First-principles data

Calculations on orthorhombic TaZr2TiN2 [#38] with PET-OMat-S (machine-learned potential) yield a conventional cell volume of 174.9 Å³ and a number of formula units Z of 2.
Calculations on cubic Sc2CuAl [#225] with LDA yield a unit cell volume (Z = 4) of 279.2 Å³.
Calculations on monoclinic MgMnGeO5 [#15] with PBE+U yield a cell volume of 351.4 Å³ and a number of formula units Z of 4.
Calculations on NbIrCo [P63/mmc] with r²SCAN+rVV10 yield a cell volume of 82.21 Å³ and a number of formula units Z of 2.
With r²SCAN+D3(BJ), we obtain for monoclinic MoReS4 [#7] a volume of the conventional unit cell (12 atoms) of 213.0 Å³ and a volume per atom of 17.75 Å³.
Calculations on 3C-SiC [#216] with r²SCAN yield a volume of the conventional unit cell (8 atoms) of 82.67 Å³ and a volume per atom of 10.33 Å³.
Calculations on cubic Ca2AgGe [#225] with r²SCAN yield a unit-cell volume (16 atoms) of 383.4 Å³.
Calculations on tetragonal Ca3LaSi8 [#115] with r²SCAN yield a unit cell volume of 251.3 Å³ and a number of atoms in the cell of 12.
With r²SCAN, we obtain for tetragonal La2Ni4GeP3 [#99] a volume of the unit cell of 159.2 Å³ and a number of formula units Z of 1.
With rigid-ion Morse (force field), we obtain for tetragonal Ba2ZrTiO6 [#99] (remark: doubtful) a unit cell volume of 137.7 Å³, a number of formula units Z of 1 and a volume per atom of 13.77 Å³.
Calculations on rhombohedral Ca4SrTe5 [#166] with PET-MAD-S 1.6 (machine-learned potential) yield a unit cell volume (hexagonal axes) of 1005 Å³ and a number of formula units Z of 3.
With MACE-MPA-0 (machine-learned potential), we obtain for D023 HfAl3 a unit cell volume (16 atoms) of 270.7 Å³.
Calculations on orthorhombic PtNi3Ge4 [#65] with PBEsol yield a cell volume V (16 atoms) of 213.7 Å³.
With r²SCAN, we obtain for MnFe2S4 [C2/m] (remark: doubtful: it relaxed to a cell whose proportions differ from the given one's by over 8%) a volume of the unit cell of 218.0 Å³, a number of atoms in the cell of 14 and a volume per atom of 15.57 Å³.
Calculations on monoclinic La4H11F [#8] with PET-MAD-S 1.6 (machine-learned potential) yield a unit cell volume (32 atoms) of 399.2 Å³.
With r²SCAN, we obtain for Mg3ZrPd4 [P4/mmm] a unit-cell volume (8 atoms) of 131.0 Å³.
With r²SCAN+rVV10, we obtain for antiperovskite La3InO a cell volume of 129.7 Å³, a number of formula units Z of 1 and a volume per atom of 25.93 Å³.
Calculations on kesterite Cu2BeSnS4 with HSE06 yield a cell volume (16 atoms) of 297.1 Å³.
With r²SCAN+rVV10, we obtain for monoclinic Rb6AuI3Br2 [#12] a volume of the conventional unit cell of 1062 Å³ and a number of formula units Z of 2.
With SevenNet-0 (machine-learned potential), we obtain for monoclinic Mg2ZrMoN4 [#10] a unit-cell volume (8 atoms) of 86.38 Å³ and a volume per atom of 10.80 Å³.
With PBEsol, we obtain for AuCu3-type PrSn3 a volume of the conventional unit cell (Z = 1) of 105.2 Å³ and a volume per atom of 26.29 Å³.
Calculations on monoclinic Na2CeUTe4 [#10] with r²SCAN+rVV10 yield a unit-cell volume of 265.9 Å³ and a number of atoms in the cell of 8.
Calculations on orthorhombic Hf3ZrO8 [#25] with PBE yield a unit cell volume of 135.6 Å³, a number of formula units Z of 1 and a volume per atom of 11.30 Å³.
With r²SCAN+rVV10, we obtain for SrCaAu2As2 [P-62m] a conventional cell volume of 392.8 Å³ and a number of atoms in the cell of 18.